Simulation summary

According to PBE, BaSrTi2O6 (I4mm) has a volume of the unit cell of 258.6 Å³, a number of atoms in the cell of 20 and a volume per atom of 12.93 Å³.
According to PBE+D3, CsAuO (Cmcm) has a unit cell volume (12 atoms) of 378.0 Å³.
At the LDA level, Hf3In (P63/mmc) shows a volume of the unit cell (8 atoms) of 162.5 Å³ and a volume per atom of 20.31 Å³.
At the r2SCAN level, Ag2In3 (P4/mbm) shows a volume of the conventional unit cell of 227.9 Å³ and a number of formula units Z of 2.
At the PET-OMAD-S (machine-learned potential) level, Al3AsSb2 (P3m1) shows a unit cell volume of 161.9 Å³ and a number of formula units Z of 1.
According to r2SCAN, chalcopyrite CuGaSe2 has a unit cell volume (Z = 4) of 348.8 Å³.
According to PBEsol, AuAlI4 (I-4) has a unit cell volume of 448.6 Å³ and a number of formula units Z of 2.
According to r2SCAN, InGa7O11F2 (C2/m) has a conventional cell volume of 926.5 Å³ and a number of atoms in the cell of 84.
According to r2SCAN+rVV10, Ge2P2S6 (Pc) has a volume of the conventional unit cell (20 atoms) of 456.0 Å³.
According to PBEsol, Ca3GeN3 (R-3) has a conventional cell volume (hexagonal axes) of 666.6 Å³ and a number of atoms in the cell of 42.
At the r2SCAN level, SrCa2V2O8 (R-3) shows a cell volume (hexagonal axes, 39 atoms) of 509.0 Å³ and a volume per atom of 13.05 Å³.
At the SevenNet-l3i5+D3(BJ) (machine-learned potential) level, ScCdInO4 (R3m) shows a unit cell volume (hexagonal axes) of 293.1 Å³ and a number of formula units Z of 3.
At the r2SCAN level, Na6Mg2(CO3)4(SO4) (Fd-3) shows a unit cell volume (Z = 8) of 2654 Å³.
According to MACE-MPA-0 (machine-learned potential), Ru2GeSn (P4/mmm) has a unit-cell volume (4 atoms) of 60.97 Å³ and a volume per atom of 15.24 Å³.
At the PBE level, Na3TaS4 (P-421c) shows a unit-cell volume of 380.8 Å³ and a number of formula units Z of 2.
At the LDA level, Mg4HfSiO8 (F-43m) shows a cell volume (Z = 4) of 573.4 Å³.
According to r2SCAN+rVV10, rutile MgF2 (P42/mnm) has a unit cell volume of 64.44 Å³, a number of atoms in the cell of 6 and a volume per atom of 10.74 Å³.
According to PBEsol, cubic GeSe has a volume of the unit cell of 171.3 Å³ and a number of atoms in the cell of 8.
According to MACE-MPA-0 (machine-learned potential), SrOs2O6 (P-31m) has a cell volume V of 132.0 Å³, a number of formula units Z of 1 and a volume per atom of 14.67 Å³.
At the MACE-MPA-0+D3(BJ) (machine-learned potential) level, SrCaZnP2 (Cmc21) shows a volume of the conventional unit cell of 446.1 Å³, a number of atoms in the cell of 20 and a volume per atom of 22.31 Å³.
According to r2SCAN, Nb4Cr (I4/m) has a unit-cell volume of 167.0 Å³ and a number of atoms in the cell of 10.
According to TM, Mn3SnGe2 (P6/mmm) has a volume of the unit cell of 92.92 Å³, a number of formula units Z of 1 and a volume per atom of 15.49 Å³.
At the r2SCAN+U+rVV10 level, MnRhO2(SeO3) (P-1) shows a cell volume of 190.4 Å³ and a number of formula units Z of 2.
At the RPBE level, Al4As3P (P-43m) shows a unit cell volume (8 atoms) of 186.3 Å³.